## PdS$_{2}$(001)/Ba$_{4}$As$_{2}$O(001) stack
r²SCAN+rVV10 results
work of separation: 0.67 J/m²
shortest distance across: 3.06 Å
interface dipole: 1.60 eV